Calculated properties

[r2SCAN+rVV10] MoTeS (R3m): isochoric molar heat capacity at 50 K = 15.0 J/(mol K), isochoric molar heat capacity at 100 K = 37.2 J/(mol K), isochoric molar heat capacity at 200 K = 59.7 J/(mol K), isochoric molar heat capacity at 298 K = 67.2 J/(mol K), isochoric molar heat capacity at 600 K = 72.9 J/(mol K), isochoric molar heat capacity at 1000 K = 74.1 J/(mol K)
[r2SCAN] La2Si3O9 (P63/m): isochoric molar heat capacity at 50 K = 42 J/(mol K), isochoric molar heat capacity at 100 K = 102 J/(mol K), isochoric molar heat capacity at 200 K = 185 J/(mol K), isochoric molar heat capacity at 298 K = 237 J/(mol K), isochoric molar heat capacity at 600 K = 307 J/(mol K), isochoric molar heat capacity at 1000 K = 332 J/(mol K)
[r2SCAN+rVV10] sodium diselenide (Na2Se2) (P63/mmc): isochoric molar heat capacity at 50 K = 40.0 J/(mol K), isochoric molar heat capacity at 100 K = 72.8 J/(mol K), isochoric molar heat capacity at 200 K = 91.2 J/(mol K), isochoric molar heat capacity at 298 K = 95.6 J/(mol K), isochoric molar heat capacity at 600 K = 98.8 J/(mol K), isochoric molar heat capacity at 1000 K = 99.6 J/(mol K)
[r2SCAN+U] cobalt metasilicate orthopyroxene (CoSiO3): isochoric molar heat capacity at 50 K = 9.0 J/(mol K), isochoric molar heat capacity at 100 K = 30.5 J/(mol K), isochoric molar heat capacity at 200 K = 64.0 J/(mol K), isochoric molar heat capacity at 298 K = 83.5 J/(mol K), isochoric molar heat capacity at 600 K = 109.5 J/(mol K), isochoric molar heat capacity at 1000 K = 118.5 J/(mol K)
[r2SCAN] SrSnB2S6 (R-3): isochoric molar heat capacity at 50 K = 63 J/(mol K), isochoric molar heat capacity at 100 K = 120 J/(mol K), isochoric molar heat capacity at 200 K = 177 J/(mol K), isochoric molar heat capacity at 298 K = 204 J/(mol K), isochoric molar heat capacity at 600 K = 234 J/(mol K), isochoric molar heat capacity at 1000 K = 243 J/(mol K)
[r2SCAN] M-type gadolinium tantalate (GdTaO4) (C2/c): isochoric molar heat capacity at 50 K = 20.4 J/(mol K), isochoric molar heat capacity at 100 K = 51.0 J/(mol K), isochoric molar heat capacity at 200 K = 92.4 J/(mol K), isochoric molar heat capacity at 298 K = 114.6 J/(mol K), isochoric molar heat capacity at 600 K = 138.6 J/(mol K), isochoric molar heat capacity at 1000 K = 145.2 J/(mol K)
[r2SCAN+U] Ba2Mn2O5 (Imma): isochoric molar heat capacity at 50 K = 41.4 J/(mol K), isochoric molar heat capacity at 100 K = 101.7 J/(mol K), isochoric molar heat capacity at 200 K = 168.3 J/(mol K), isochoric molar heat capacity at 298 K = 194.4 J/(mol K), isochoric molar heat capacity at 600 K = 216.0 J/(mol K), isochoric molar heat capacity at 1000 K = 221.4 J/(mol K)
[r2SCAN] CaMgGe2O6 (C2/c): isochoric molar heat capacity at 50 K = 22 J/(mol K), isochoric molar heat capacity at 100 K = 71 J/(mol K), isochoric molar heat capacity at 200 K = 143 J/(mol K), isochoric molar heat capacity at 298 K = 183 J/(mol K), isochoric molar heat capacity at 600 K = 227 J/(mol K), isochoric molar heat capacity at 1000 K = 241 J/(mol K)